First-principles data

[r2SCAN+rVV10] ScIBr3 (space group P-1): energy above the convex hull = 59 meV/atom, atomisation energy per atom = 3.53 eV atom⁻¹, density = 3.62 g/cm^3, E_form (SOC) = -1.501 eV atom⁻¹
[hybrid DFT (HSE06)] (010)-oriented NbInSr2O6 surface (space group #14), 8.6 Å film: surface energy σ = 1.15 J/m^2
[DFT (r2SCAN)] Ag2Pd2Ca7 (space group #44): second-order elastic constant C11 = 50.1 GPa, second-order elastic constant C12 = 31.9 GPa, second-order elastic constant C13 = 30.3 GPa, second-order elastic constant C22 = 46.6 GPa, second-order elastic constant C23 = 22.3 GPa, second-order elastic constant C33 = 49.1 GPa
[r2SCAN with HSE06 band edges] Be2ZnSe3 (space group #9), vanadium incorporated on the Zn sublattice, in the growth that favours it most: formation energy at the VBM for charge state +2 = 0.44 eV, formation energy at the VBM for charge state +1 = 0.00 eV, formation energy at the VBM for charge state 0 = 1.40 eV, formation energy at the VBM for charge state -1 = 4.54 eV, formation energy at the VBM for charge state -2 = 8.59 eV, formation energy at the VBM for charge state -3 = 12.38 eV
[DFT (r2SCAN)] NaGeAsO5 (space group #15): hole effective mass at 7° from the normal to the ab plane = 1.5 m0, effective mass of holes in the b direction = 5.8 m0, effective mass of holes at 7° to the a-axis = 7.6 m0
[r2SCAN+U] ZnNiAlO4 (space group C2/c): electron band mass = 1.10 m0
[DFT (r2SCAN)] LaNaCsF5 (space group #15): Na quadrupolar coupling constant CQ (absolute value) = 1.21 MHz, highest ν_NQR(Na) = 0.698 MHz, Vzz at the La nucleus = 7.31 ×10²¹ V/m², asymmetry parameter of the electric field gradient at La = 0.42, La quadrupolar coupling constant CQ (absolute value) = 36.4 MHz, highest ν_NQR(La) = 7.66 MHz
[r2SCAN+rVV10] a-In2O3-SiO2 (molar ratio 72.4:27.6) (remark: a learned potential made the glass): density = 6.23 g/cm^3
[r2SCAN+rVV10] Ti2At3Cl3 (space group #189): energy above the convex hull = 27 meV/atom, density = 5.11 g/cm^3, E_form (SOC) = -1.249 eV atom⁻¹
[r2SCAN+rVV10] P-6m2 NbN(10-10)/P6_3/mmc Na3Sb(0001) interface: shortest film–substrate distance = 2.37 angstrom, dipole-induced potential shift at the interface = 2.54 eV
[DFT (r2SCAN)] Ac2CaSi2 (space group #127): intraband plasma frequency = 2.10 eV, root-mean-square Fermi velocity = 4.50 ×10⁵ m/s, interconnect figure of merit ρλ = 52.3 ×10⁻¹⁶ Ω m², plasma frequency along the direction where it is lowest = 2.00 eV, ħω_p (max) = 2.15 eV, figure of merit ρλ along the optimal transport axis = 51.5 ×10⁻¹⁶ Ω m²
[DFT (r2SCAN)] SrPtCuIn5 (space group Imm2): volume per atom = 23.2 Å³ per atom